First-principles data

r²SCAN+U predicts that orthorhombic MnInGaO4 (Imma, No. 74) has a molar heat capacity at constant volume at 50 K of 18.9 J/(mol K), a molar heat capacity at constant volume at 100 K of 55.3 J/(mol K), a molar heat capacity at constant volume at 200 K of 110.6 J/(mol K), a molar heat capacity at constant volume at 298 K of 137.9 J/(mol K), a molar heat capacity at constant volume at 600 K of 163.8 J/(mol K) and a molar heat capacity at constant volume at 1000 K of 170.8 J/(mol K). DFT (r2SCAN) predicts that tetragonal Pt4Cu3Al (I4/mmm, No. 139) has a hull distance of 0.0 meV/atom, a cohesive energy of the solid of 5.23 eV atom⁻¹, a Fermi-level density of states of 0.37 per eV per atom, a bare Sommerfeld coefficient of 6.96 mJ/(mol K²), a crystal density of 15.25 g/cm^3 and a ΔE_f with SOC of -0.456 eV atom⁻¹. DFT (r2SCAN) predicts that ScZr2Ni3 (P4/mmm) has a hull distance of 93 meV/atom, a cohesive energy of the solid of 5.26 eV atom⁻¹, a Fermi-level density of states of 0.95 per eV per atom, a bare Sommerfeld coefficient of 13.38 mJ/(mol K²) and a crystal density of 6.91 g/cm^3. r²SCAN, harmonic predicts that orthorhombic Sr2Au3As (Imm2, No. 44) has an upper-to-lower edge frequency ratio of the lowest phonon band gap (r2SCAN, 1 if no gap) of 1.18, a zero-point energy (r2SCAN) of 17.4 meV/atom and a S_vib(298 K, r2SCAN) of 286.2 J/(mol K). PBEsol+DMFT predicts that monoclinic ZrV2WN2 (P2_1/m, No. 11) has a Sommerfeld constant of 8.172 mJ/(mol K²). PBEsol+DMFT predicts that a (100)-oriented film of V2Al3 (film thickness ~9 Å, {310}-oriented with respect to the parent cubic axes, Ga in place of the outermost Al) has a Sommerfeld constant of 12.790 mJ/(mol K²). DFT (r2SCAN) predicts that tetragonal Ti6C2N (P4_2/mnm, No. 136) has a hull distance of 4 meV/atom, a cohesive energy of the solid of 6.33 eV atom⁻¹, a Fermi-level density of states of 0.57 per eV per atom, a bare Sommerfeld coefficient of 12.06 mJ/(mol K²) and a crystal density of 4.68 g/cm^3. r²SCAN+U gives CaTi2O4-type MgCr2O4 a molar heat capacity at constant volume at 50 K of 7.7 J/(mol K), a molar heat capacity at constant volume at 100 K of 35.0 J/(mol K), a molar heat capacity at constant volume at 200 K of 92.4 J/(mol K), a molar heat capacity at constant volume at 298 K of 126.0 J/(mol K), a molar heat capacity at constant volume at 600 K of 159.6 J/(mol K) and a molar heat capacity at constant volume at 1000 K of 169.4 J/(mol K). As measured, MgCr2O4 (Fd-3m) has a heat capacity of 126.8 J/(mol K) (298 K).